First-principles data

Calculations on AlBP2 [P3m1] with PBEsol+D3(BJ) yield a unit cell volume of 61.62 Å³ and a number of atoms in the cell of 4.